When SnPb₆Te₇ in R3̄m, rhombohedral is calculated with DFT-PBEsol (remark: doubtful), the hole mass (harmonic mean over directions) is 0.095 m_e.
When monolayer MoSe₂ contacted by Al (111) is calculated with r²SCAN+rVV10, the unrelaxed work of separation is 0.416 J/m², the spacing is 3.15 Å and the work function of the contact is 4.05 eV.
We ran DFT-r2SCAN on AgPbBr3 in Pm (remark: without LO-TO splitting) and found that its top optical phonon is 152 cm⁻¹.
When a La₂Ba₃GeS₄(203̄) slab in Cm, monoclinic is calculated with DFT-r2SCAN (remark: may be polar), the surface energy is 0.5 J/m².
We ran DFT-r2SCAN on AlRuMnMo in F4̄3m, cubic and found that its calculated band gap is 0.0 eV.
We ran DFT-HSE06 on trisodium oxybromide in Pm3̄m, cubic and found that its calculated band gap is 3.4 eV.
We ran DFT-HSE06 on Hg₂Rb₃Br₇ in Cmmm, orthorhombic and found that its calculated band gap is 0.7 eV.
When MnCm₆Si₂S₁₄ in P3, trigonal is calculated with DFT-HSE06, the calculated band gap is 2.6 eV.